Computed values

| crystal | symmetry | system | theory | median free path (heat carriers) [nm] | median speed (heat carriers) [km/s] | median lifetime (heat carriers) [ps] |
|---|---|---|---|---|---|---|
| NaMgH3 | Pnma | at 300 K | DFT-r2SCAN | 40 | 4.0 | 8.9 |
| LaSb5O12 | R-3m | at T = 300 K | DFT-r2SCAN | 44 | 2.8 | 17 |
| SrLaCoO4 | I4mm | at 300 K | r2SCAN+U | 44 | 3.4 | 9.9 |
| BiAlRhO6 | P-31c | at T = 300 K | DFT-r2SCAN | 76 | 3.2 | 22 |
| IrSF | R3m | at T = 300 K | r2SCAN+rVV10 | 100 | 2.9 | 33 |
| SrLa2O4 | Fd-3m | at T = 300 K | DFT-r2SCAN | 98 | 2.5 | 37 |
| In2Se3 | Imm2 | at 300 K | r2SCAN+rVV10 | 17 | 1.4 | 14 |
| Ba3YScS6 | R-3c | at T = 300 K | r2SCAN+rVV10 | 34 | 2.5 | 12 |